Computed values

In3AsSe3 in R3m, rhombohedral was studied in DFT (r2SCAN), where its power loss per hot electron to polar optical phonons equals 0.424 eV/ps, its Fröhlich phonon emission time of a hot electron equals 35.3 fs, its hot-electron effective mass equals 0.179 m0, its Fröhlich cooling rate of a hot hole equals 1.068 eV/ps, its inverse POP emission rate of hot holes equals 14.0 fs and its effective mass of hot holes equals 0.725 m0.